- Ta12IrRh3 (Fm-3): OFR2 (remark: doubtful: it includes the strain energy of another functional's geometry) energy of mixing ΔE$_{mix}$ (reference states: Ta$_{3}$Ir and Ta$_{3}$Rh, both in space group Pm$\bar{3}$n) 0.249 meV per atom